{"formula": "Sc2SbSe", "sg": "Pmmn", "xc": "PBEsol with spin–orbit coupling", "highest phonon energy [meV]": 34}